PBE+U predicts that Ba2FeMnO6 in R-3m, no. 166 has a volume of 13.4 Å³ per atom.

HSE06 gives BrKO3 in R3m, no. 160 ((0001) plane strained biaxially by +3.6%) (remark: doubtful: the step to a band edge, which was taken from another method's bands, may not hold here) a calculated smallest direct gap of 5.370 eV.